Computed values

| compound | space group | system | theory | remark | result |
|---|---|---|---|---|---|
| Ga4Al4AsSb7 | Cm | Mg substituting for Al (site 4 of 4), 1 in 12 | AM05 | doubtful: it includes the strain energy of another functional's geometry | substitution energy 0.19 eV |
| P63/mmc Ti3AlC2(0001) on Pm-3m RbMnF3(111) | - | - | r2SCAN+rVV10 | - | shortest distance across 2.14 Å; interface dipole 0.46 eV |
| Ti₂Mn₃Si | P6₃/mmc, No. 194 | - | r²SCAN | metallic, and in good metals electrons carry most of the heat | bulk over shear modulus 1.02; longitudinal sound speed 6.46 km/s; transverse sound speed 4.21 km/s; mean sound speed 4.61 km/s; Debye temperature 577 K; minimum lattice thermal conductivity 1.5 W/(m K) |
| TiPt₄ | R3̄m, No. 166 | - | HSE | - | density of states within about 0.4 eV of the Fermi level 0.719 states/eV per atom |